First-principles data

compound	symmetry	system	method	remark	result	measured
LiCuSc2Se4	No. 121	strained +3.6% in shear between [100] and [001]	GGA-PBEsol	without LO-TO splitting	highest-frequency Γ mode without LO–TO splitting 324 cm-1	-
FeRh15Ir4	No. 123	193Ir Mössbauer spectroscopy	r²SCAN	-	mean IS (vs. metallic Ir) 0.68 mm/s	-
low-temperature phase manganese bismuthide	No. 194	-	r²SCAN	-	volume magnetization μ0M 0.95 T; spin polarization at EF 24 %	saturation magnetisation = 0.779 T (NiAs type, 290 K)
Ag2NiVS4	No. 111	-	r²SCAN	-	formation energy per atom -0.55 eV atom⁻¹	-